{"formula": "L21 Co₂HfAl", "xc": "r2SCAN + spin-orbit coupling", "orbital magnetic moment of cobalt with spins along c [μB]": 0.049, "orbital moment μL of Co for spins parallel to the a axis [μB]": 0.045}